Simulation summary

## RbCo₂RhCl₈ (R3̄, rhombohedral)
HSE06 results
calculated energy gap: 3.00 eV

## Ca(SH)Cl (C2/m, monoclinic)
r2SCAN+rVV10 results
calculated energy gap: 4.15 eV

## Sn3As2Te2S4 (R-3m)
HSE06 results
calculated energy gap: 0.23 eV

## OCl₂ (I4₁/amd, tetragonal)
optB86b-vdW results
calculated energy gap: 1.02 eV

## Sr₃AlO (Pm3̄m, cubic)
PBEsol results
calculated energy gap: 0.00 eV

## C₁₃H₁₇NO (P2₁, monoclinic)
HSE06 results
calculated energy gap: 4.85 eV

## Mg₄Zn₃CdTe₈ (C2, monoclinic)
TM results
calculated energy gap: 1.97 eV

## Li₂CdTe₂ (P2₁/m, monoclinic)
PBE0 results
calculated energy gap: 1.92 eV

## La2InAl (P4/mmm)
PBEsol+D3(BJ) results
calculated energy gap: 0.00 eV

## Fe₃Al₂Ge (P6₃/mmc, hexagonal)
HSE06 results
calculated energy gap: 0.00 eV

## Cs₂ThCl₆ (Fm3̄m, cubic)
PBEsol+SOC results
calculated energy gap: 4.78 eV

## BaMn₃(P₂O₇)₂ (P2₁/c, monoclinic)
HSE06 results
calculated energy gap: 5.22 eV

## Ni-diopside (CaNiSi₂O₆)
HSE06 results
calculated energy gap: 5.98 eV

## Pd₆PtAg₂ (C2/m, monoclinic)
r²SCAN results
calculated energy gap: 0.00 eV

## RuS₃Cl₈ (P1̄, triclinic)
HSE06 results
calculated energy gap: 3.13 eV

## KTlRuO4 (P-1)
HSE06 results
calculated energy gap: 2.20 eV